Calculated properties

| compound | theory | work of separation [J/m²] | shortest distance across [Å] |
|---|---|---|---|
| tetragonal PbF₄(001)/cubic AlAs(110) | r2SCAN+rVV10 | 4.81 | 1.67 |